Calculated properties

Ti-Au-Ga compound Ti₃AuGa₂ (P4/mmm) | r²SCAN | Bader partial charge averaged over Ti sites: 1.07 e | Bader partial charge averaged over Au sites: -1.21 e | Bader partial charge averaged over Ga sites: -1.00 e
Ni₈Si₂B (C2/m) | r²SCAN | Bader partial charge averaged over Ni sites: -0.11 e | Bader partial charge averaged over Si sites: 0.55 e | Bader partial charge averaged over B sites: -0.20 e
strontium telluride SrTe₂ (C2/c) | r2SCAN+rVV10 | Bader partial charge averaged over Sr sites: 1.49 e | Bader partial charge averaged over Te sites: -0.74 e
indium gallium fluoride In₂GaF₆ (C2/m) | r²SCAN | Bader partial charge averaged over In sites: 1.22 e | Bader partial charge averaged over Ga sites: 2.21 e | Bader partial charge averaged over F sites: -0.78 e
strontium rhodium palladium antimonide SrRhPdSb₂ (P4/nmm) | r²SCAN | Bader partial charge averaged over Sr sites: 1.44 e | Bader partial charge averaged over Rh sites: -0.63 e | Bader partial charge averaged over Pd sites: -0.76 e | Bader partial charge averaged over Sb sites: -0.03 e
indium chromium selenide InCr₅Se₈ (Cm) | r²SCAN | Bader partial charge averaged over In sites: 0.70 e | Bader partial charge averaged over Cr sites: 1.25 e | Bader partial charge averaged over Se sites: -0.87 e
palladium zinc arsenide Pd₁₄ZnAs (Amm2) | r²SCAN | Bader partial charge averaged over Pd sites: -0.06 e | Bader partial charge averaged over Zn sites: 0.60 e | Bader partial charge averaged over As sites: 0.22 e
Zr₆Ga₃C₂N (C2/m) | r²SCAN | Bader partial charge averaged over Zr sites: 1.64 e | Bader partial charge averaged over Ga sites: -1.16 e | Bader partial charge averaged over C sites: -2.20 e | Bader partial charge averaged over N sites: -1.93 e